Calculated properties

With r²SCAN, we obtain for NbPd2Pt [I4/mmm, no. 139] a modulus of the palladium nuclear quadrupole coupling e²Qq/h of 24.3 MHz and a highest Pd NQR frequency of 7.28 MHz. With r²SCAN, we obtain for BaNiScS3 [P-1, no. 2] a modulus of the nickel nuclear quadrupole coupling e²Qq/h of 20.7 MHz, a highest Ni NQR frequency of 10.5 MHz, an EFG V_zz (Sc) of -1.14 ×10²¹ V/m², an EFG asymmetry parameter η at the Sc site of 0.79, a modulus of the scandium nuclear quadrupole coupling e²Qq/h of 6.04 MHz and a highest Sc NQR frequency of 1.21 MHz. Calculations on La4NbN5 [I4] with r²SCAN yield a modulus of the niobium nuclear quadrupole coupling e²Qq/h of 114 MHz and a highest Nb NQR frequency of 18.9 MHz. Calculations on In3IBrCl [P21/m, no. 11] with r2SCAN+rVV10 yield a modulus of the bromine nuclear quadrupole coupling e²Qq/h of 7.98 MHz, a highest Br NQR frequency of 4.50 MHz, an EFG V_zz (Cl) of -3.56 ×10²¹ V/m², an EFG asymmetry parameter η at the Cl site of 0.34, a modulus of the chlorine nuclear quadrupole coupling e²Qq/h of 7.03 MHz and a highest Cl NQR frequency of 3.58 MHz. With r²SCAN, we obtain for Ba2ZnSc(BO3)3 [P-1, no. 2] a modulus of the scandium nuclear quadrupole coupling e²Qq/h of 11.6 MHz and a highest Sc NQR frequency of 2.42 MHz. With r²SCAN, we obtain for Li2CuNbS4 [Pmn21, no. 31] a modulus of the copper nuclear quadrupole coupling e²Qq/h of 9.64 MHz, a highest Cu NQR frequency of 4.83 MHz, an EFG V_zz (Nb) of -1.65 ×10²¹ V/m², an EFG asymmetry parameter η at the Nb site of 0.88, a modulus of the niobium nuclear quadrupole coupling e²Qq/h of 12.7 MHz and a highest Nb NQR frequency of 1.98 MHz. Calculations on Mg2PdSi2 [P4/mbm, no. 127] with r²SCAN yield a modulus of the palladium nuclear quadrupole coupling e²Qq/h of 73.0 MHz, a highest Pd NQR frequency of 21.9 MHz, an EFG V_zz (Si) of 0.80 ×10²¹ V/m² and an EFG asymmetry parameter η at the Si site of 0.58. Calculations on lithium manganese hydroxysulfate [P21/c, no. 14] with r2SCAN+U yield a modulus of the manganese nuclear quadrupole coupling e²Qq/h of 40.1 MHz, a highest Mn NQR frequency of 10.8 MHz, an EFG V_zz (H) of 3.82 ×10²¹ V/m², an EFG asymmetry parameter η at the H site of 0.01, a modulus of the hydrogen nuclear quadrupole coupling e²Qq/h of 0.264 MHz and a highest H NQR frequency of 0.199 MHz. With r2SCAN+rVV10, we obtain for KMnVTe3 [P21/m, no. 11] a modulus of the manganese nuclear quadrupole coupling e²Qq/h of 15.7 MHz, a highest Mn NQR frequency of 4.68 MHz, an EFG V_zz (V) of 4.30 ×10²¹ V/m², an EFG asymmetry parameter η at the V site of 0.48, a modulus of the vanadium nuclear quadrupole coupling e²Qq/h of 5.40 MHz and a highest V NQR frequency of 1.13 MHz. With r²SCAN, we obtain for V5CrRu2 [I4/mmm, no. 139] a modulus of the ruthenium nuclear quadrupole coupling e²Qq/h of 30.5 MHz and a highest Ru NQR frequency of 9.14 MHz. With r²SCAN, we obtain for MgNiGa2 [Cmcm, no. 63] a modulus of the nickel nuclear quadrupole coupling e²Qq/h of 4.43 MHz, a highest Ni NQR frequency of 2.24 MHz, an EFG V_zz (Ga) of 5.36 ×10²¹ V/m², an EFG asymmetry parameter η at the Ga site of 0.26, a modulus of the gallium nuclear quadrupole coupling e²Qq/h of 22.2 MHz and a highest Ga NQR frequency of 11.2 MHz. With r²SCAN, we obtain for bismuth oxysulphide [I4/mmm, no. 139] a modulus of the oxygen nuclear quadrupole coupling e²Qq/h of 0.424 MHz, a highest O NQR frequency of 0.127 MHz, an EFG V_zz (S) of -0.30 ×10²¹ V/m², an EFG asymmetry parameter η at the S site of 0.00, a modulus of the sulfur nuclear quadrupole coupling e²Qq/h of 0.503 MHz and a highest S NQR frequency of 0.251 MHz. Calculations on LaCo3Si7 [R-3c, no. 167] with r²SCAN yield a modulus of the cobalt nuclear quadrupole coupling e²Qq/h of 66.5 MHz and a highest Co NQR frequency of 13.8 MHz. Calculations on ScTi3Ga3 [P63/m] with r²SCAN yield a modulus of the titanium nuclear quadrupole coupling e²Qq/h of 13.0 MHz, a highest Ti NQR frequency of 2.79 MHz, an EFG V_zz (Ga) of 5.27 ×10²¹ V/m², an EFG asymmetry parameter η at the Ga site of 0.57, a modulus of the gallium nuclear quadrupole coupling e²Qq/h of 21.8 MHz and a highest Ga NQR frequency of 11.5 MHz. Calculations on Nb3Al2C [P4132, no. 213] with r²SCAN yield a modulus of the aluminum nuclear quadrupole coupling e²Qq/h of 4.39 MHz, a highest Al NQR frequency of 1.32 MHz, an EFG V_zz (C) of -0.85 ×10²¹ V/m² and an EFG asymmetry parameter η at the C site of 0.00. With r²SCAN, we obtain for La2Pt6ZnB [R-3m, no. 166] a modulus of the zinc nuclear quadrupole coupling e²Qq/h of 29.5 MHz, a highest Zn NQR frequency of 8.85 MHz, an EFG V_zz (B) of -0.20 ×10²¹ V/m², an EFG asymmetry parameter η at the B site of 0.00, a modulus of the boron nuclear quadrupole coupling e²Qq/h of 0.195 MHz and a highest B NQR frequency of 0.098 MHz. Calculations on Pd2CuAu [R-3m, no. 166] with r²SCAN yield a modulus of the copper nuclear quadrupole coupling e²Qq/h of 9.03 MHz and a highest Cu NQR frequency of 4.52 MHz. With r²SCAN, we obtain for Mg3CuGa2 [Ibam] a modulus of the gallium nuclear quadrupole coupling e²Qq/h of 25.3 MHz and a highest Ga NQR frequency of 12.8 MHz. With r²SCAN, we obtain for Sc3HfIn [P21/m, no. 11] a modulus of the indium nuclear quadrupole coupling e²Qq/h of 8.25 MHz and a highest In NQR frequency of 1.31 MHz. Calculations on K4CoO4 [P42/nmc, no. 137] with r2SCAN+U yield a modulus of the cobalt nuclear quadrupole coupling e²Qq/h of 0.971 MHz, a highest Co NQR frequency of 0.208 MHz, an EFG V_zz (O) of 4.05 ×10²¹ V/m², an EFG asymmetry parameter η at the O site of 0.22, a modulus of the oxygen nuclear quadrupole coupling e²Qq/h of 2.51 MHz and a highest O NQR frequency of 0.745 MHz. With r2SCAN+U, we obtain for NaNi2(SeO4)2(OH)·H2O [Cm] a modulus of the nickel nuclear quadrupole coupling e²Qq/h of 22.4 MHz and a highest Ni NQR frequency of 12.1 MHz. With r²SCAN, we obtain for La3Mg3Pt2Cu [P-62m, no. 189] a modulus of the magnesium nuclear quadrupole coupling e²Qq/h of 1.99 MHz, a highest Mg NQR frequency of 0.556 MHz, an EFG V_zz (Cu) of 0.75 ×10²¹ V/m², an EFG asymmetry parameter η at the Cu site of 0.00, a modulus of the copper nuclear quadrupole coupling e²Qq/h of 4.01 MHz and a highest Cu NQR frequency of 2.01 MHz. With r²SCAN, we obtain for MoCr2MnAl2 [P4mm, no. 99] a modulus of the manganese nuclear quadrupole coupling e²Qq/h of 6.03 MHz and a highest Mn NQR frequency of 1.81 MHz. With r²SCAN, we obtain for Na2MgGeSe4 [I-42m] a modulus of the magnesium nuclear quadrupole coupling e²Qq/h of 4.71 MHz, a highest Mg NQR frequency of 1.41 MHz, an EFG V_zz (Ge) of -0.84 ×10²¹ V/m², an EFG asymmetry parameter η at the Ge site of 0.00, a modulus of the germanium nuclear quadrupole coupling e²Qq/h of 4.00 MHz and a highest Ge NQR frequency of 0.666 MHz.